First-principles data

CaPd₂Sn [Pmmn] / r²SCAN / mean Bader atomic volume of calcium 14.0 Å³ / mean Bader atomic volume of palladium 23.3 Å³ / mean Bader atomic volume of tin 24.5 Å³
In3GaAs3Sb [Pm] / PET-OMat-S (machine-learned potential) / frequency of the lowest Γ-point optical mode (negative values denote imaginary frequencies) 32.72 cm^-1
KSn(CO₃)(PO₄) [P2₁] / r²SCAN / K 3p orbital occupancy per atom 6.0 / band center ε_3p − E_VBM of occupied K states -11.11 eV / Sn 5s orbital occupancy per atom 0.6 / band center ε_5s − E_VBM of occupied Sn states -8.00 eV / Sn 5p orbital occupancy per atom 0.9 / band center ε_5p − E_VBM of occupied Sn states -5.70 eV
Na4Y3CrS8 [R-3m] / r²SCAN / Weiss constant θ -19 K
cubic SiC₂N₄(100)/cubic CrN(100) / r²SCAN+rVV10 / shortest interatomic distance across the interface 1.74 Å
Ba₃SrTe₂O₉ [P-3m1] / r²SCAN (remark: metallic, and in good metals electrons carry most of the heat) / bulk modulus divided by modulus of rigidity 1.91 / longitudinal acoustic velocity 5.36 km/s / S-wave velocity V_S 2.98 km/s / average speed of sound 3.31 km/s / Debye temperature θ_D 391 K / glass limit of κ_lat 0.99 W/m·K
amorphous 66.7GeO₂-33.3Ta₂O₅ (mol%) / r²SCAN with HSE06's shift (remark: a learned potential made the glass) / theoretical Tauc bandgap E_g 4.991 eV / index of refraction (n) for 633 nm light 1.897
Sc₄Pd₂Ag [R-3m] / r²SCAN (remark: metallic, and in good metals electrons carry most of the heat) / bulk modulus divided by modulus of rigidity 3.60 / longitudinal acoustic velocity 4.56 km/s / S-wave velocity V_S 2.05 km/s / average speed of sound 2.31 km/s / Debye temperature θ_D 253 K / glass limit of κ_lat 0.65 W/m·K
SrSn₃ [R-3m], Pd as a dilute alloying solute / r²SCAN (remark: it replaces Sn) / ΔH_sol at saturation 0.70 eV / ΔV on adding the solute -3.4 Å³ per solute atom
ScRuIn3 [Pm-3m] / r²SCAN (remark: metallic, and in good metals electrons carry most of the heat) / bulk modulus divided by modulus of rigidity 2.40 / longitudinal acoustic velocity 4.49 km/s / S-wave velocity V_S 2.32 km/s / average speed of sound 2.60 km/s / Debye temperature θ_D 286 K / glass limit of κ_lat 0.69 W/m·K
ScPd14Cu [P4/mmm] / r²SCAN / maximum ρλ over the transport axes 10.4 ×10⁻¹⁶ Ω m²
Ni₈CuAu₃ [P-6m2] / optPBE-vdW / average DOS within approximately ±0.4 eV of the Fermi level 1.800 states/eV per atom / spin polarization around the Fermi energy -44.26 % / maximum site-projected spin moment 0.460 Bohr magnetons
SrAl4O7 [Pmn21], (100) surface, ending in SrO over Al, from the bulk band edges / r²SCAN / surface electron affinity 1.8 eV
BaLa3Te4 [Cmmm] / r²SCAN+rVV10 / abs. cross section per particle volume (small sphere in water, 400–700 nm) 12 μm²/μm³ / abs. cross section per particle volume (small sphere in water, 700–1350 nm) 26 μm²/μm³
a-Mg₁₄.₂₉Al₂₈.₅₇O₅₇.₁₄, point defect Oᵢ, site average / HSE (remark: this method failed its lab check; a learned potential made the glass) / Anderson effective correlation energy U for the 0 charge state 1.32 eV / Anderson effective correlation energy U for the -1 charge state -0.02 eV
MgAu2In [Fm-3m] / r²SCAN (remark: metallic, and in good metals electrons carry most of the heat) / bulk modulus divided by modulus of rigidity 5.56 / longitudinal acoustic velocity 3.21 km/s / S-wave velocity V_S 1.22 km/s / average speed of sound 1.39 km/s / Debye temperature θ_D 155 K / glass limit of κ_lat 0.45 W/m·K
Rb₂SrNpS₄ [P2/m] / r²SCAN+rVV10 / effective density of states in the valence band at 300 K 1.1e+20 cm^-3 / energy separation to the next valence band of the same spin 0.14 eV / energy spacing ΔE between the α- and β-spin valence-band tops 0.59 eV
VMnIrGa [I-4m2] / r²SCAN / shear modulus μ 73.7 GPa / modulus of elasticity 193 GPa / ν 0.31 / crystallographic density D_x 11.1 g/cc / B 171 GPa / elastic anisotropy (universal index) 1.8
CaTi4(PO4)6 [R-3] / r²SCAN / dE_g/dP 61.6 meV/GPa / theoretical band gap volume deformation potential -4.07 eV / theoretical slope of the minimum direct gap vs. ln(V/V_0) -4.08 eV / B 66.1 GPa
La₃CuGa₃Ge₂ [P-62m] / r²SCAN / Ge 4p partial density of states at the Fermi level per eV per Ge atom 0.36
Rb2LaF6 [P-62m] / r²SCAN / interband ε_2 at 3 eV 0.00 / interband ε_2 at 5 eV 0.00
Sr3Y3ScTe8 [R-3m] / r²SCAN+rVV10 / reflectance (λ = 450 nm) 29 % / reflectance (λ = 550 nm) 22 % / reflectance (λ = 633 nm) 18 % / reflectance (λ = 650 nm) 18 %
Sr2ZnNi2(PO4)4 [P1] / r²SCAN+U / magnetic moment 0.1 Bohr magnetons per atom
ZnNiPdO₄ [Imma] / r²SCAN+U / Weiss constant θ -13 K
ZrWSi [Pnma] / r²SCAN / single-crystal elastic constant C44 139 GPa / single-crystal elastic constant C55 116 GPa / single-crystal elastic constant C66 159 GPa
Ag2HgSiTe4 [I-42m], at 300 K / r²SCAN+rVV10 / percentage ratio of third-order to harmonic forces under classical thermal sampling 24 / % of heat-carrying phonon scattering from 4ph processes 38 / coherence contribution to lattice thermal conductivity in percent 23
Cs₃ReH₈ [I-42m] / r²SCAN / effective mass of holes in the a–b plane 12 mₑ / hole mass parallel to the c-axis 7.8 mₑ
Cs₄Au₂BiSb [Amm2] / LDA / m_h* (harmonic average over directions) 1.079 mₑ
Th₂NAsO [P3m1], (0001) biaxial strain, ε = +0.5% / HSE / theoretical energy band gap 1.6 eV
cubic Y2O3 [Ia-3], Sr on Y's site, site 8a at 0 0 0 / r²SCAN with HSE06 band edges (remark: further charges may be stable) / zero-phonon energy for electron capture at a centre of charge 0 4.62 eV / Franck–Condon relaxation energy on electron trapping by the 0 charge state 1.10 eV / average phonon energy ⟨ħω⟩ for electron trapping at a defect of charge 0 49 meV / lower bound on the Huang–Rhys factor S for electron capture in charge state 0 22.5 / configuration-coordinate crossing-point barrier for electron capture by the 0 charge state 2.83 eV / vertical emission energy for radiative electron capture by the 0 state 3.53 eV
Cs₂PbGe [I-4c2] / r²SCAN / bulk modulus K 12 GPa
ScCo₂P₂ [I4/mmm] / r²SCAN / normalized volume derivative of the magnetic moment, (V/M)(dM/dV) 1.83 / B 176 GPa